{"compound": "CaZrO3", "space_group": "R3c", "method": "PBEsol", "mass density [g/cm3]": 4.56, "expt.": "CaZrO3 (perovskite type, Pnma): density = 4.621 g/cm³ (X-ray cell volume)"}